DFT results

crystal, space group, case, method, remark, result
ScHf2Sn, Cmcm, -, r2SCAN, -, density 9.28 g/cm³; energy above competing phases -23 meV/atom; cohesive energy 5.46 eV/atom; states at Fermi level 0.53 per eV per atom
La6C3F2, C2/m, -, r2SCAN, -, elastic constant (C44) 29.3 GPa; elastic constant (C55) 31.0 GPa; elastic constant (C66) 42.1 GPa; elastic constant (C15) -5.5 GPa; elastic constant (C25) 5.6 GPa; elastic constant (C35) -0.5 GPa
La2H5, I41/amd, hole carriers, r2SCAN + SOC, "The undoped crystal's own electrons and holes change the coefficient by 10 μV/K or more up to 10²¹ per cm³ at 300 K, up to 10²¹ at 600 K and up to 10²¹ at 900 K, and the second set's often at heavier doping and lower temperature too. Those values, of which some even have their sign reversed, hang on the overlap, and on giving electrons and holes the same relaxation time. r2SCAN can close a real gap. HSE06 gives these bands no gap", Seebeck coefficient at 300 K (doping 1e+18 per cm³) -6 μV/K; Seebeck coefficient at 300 K (doping 1e+19 per cm³) -6 μV/K; Seebeck coefficient at 300 K (doping 1e+20 per cm³) -5 μV/K; Seebeck coefficient at 300 K (doping 1e+21 per cm³) -2 μV/K
InGaZnO4, P2/m, "Al on Ga's site next to a vacancy of Ga, an ordered alloy", HSE06, the host may rearrange around Al_Ga–v_Ga(0); Al_Ga–v_Ga can rearrange into a lower defect, metastable transition level above valence band (0/-1) 1.85 eV; metastable transition level below conduction band (0/-1) 1.13 eV
RbTl2ScF6, P21/c, -, r2SCAN, -, electron density of states mass 0.67 m_e; effective density of conduction states at 300 K 1.4e+19 per cm³; distance to the next conduction band 0.00 eV; hole mass 12 m_e; hole density of states mass 12 m_e; effective density of valence states at 300 K 1.1e+21 per cm³
LaIrPtGa5, Imm2, -, r2SCAN, -, plasma frequency 4.66 eV; rms Fermi velocity 7.13 ×10⁵ m/s; resistivity times mean free path 17.3 ×10⁻¹⁶ Ω m²; lowest plasma frequency 3.75 eV; highest plasma frequency 5.13 eV; resistivity times mean free path along best axis 14.3 ×10⁻¹⁶ Ω m²
ordered Ba0.5Sr0.5TiN2, P4mm, calculated at 600 K, r2SCAN, -, lattice thermal conductivity (a) 4.4 W/(m K); lattice thermal conductivity (b) 4.4 W/(m K); lattice thermal conductivity (c) 2.6 W/(m K)
NiAu, P4/nmm, at 2 gigapascals, PET-OMat-S (machine-learned potential), -, lowest optical phonon at the zone centre (negative if imaginary) 73.60 cm⁻¹
FrNp2F8, C2/m, -, r2SCAN, -, nearest neighbours (Np–F) 2.33 Å; nearest neighbours (Fr–F) 3.05 Å
C9H3N3, C2/c, -, r2SCAN+rVV10, -, mean Bader basin volume (C) 12.3 Å³; mean Bader basin volume (H) 4.6 Å³; mean Bader basin volume (N) 15.8 Å³
Ni2Al5, C2/c, -, r2SCAN, -, unscreened plasma energy of free electrons 4.39 eV; least unscreened plasma energy over polarisations 3.73 eV; lowest plasmon 17.34 eV; plasmonic quality −ε1/ε2 at 633 nm 0.02; sunlight absorbed by an opaque piece 36 %; daylight through a 10 nm film 13 %
Sr2MgWO6, I4/m, -, r2SCAN, -, mean Bader charge (Sr) 1.64 e; mean Bader charge (Mg) 1.76 e; mean Bader charge (W) 3.13 e; mean Bader charge (O) -1.36 e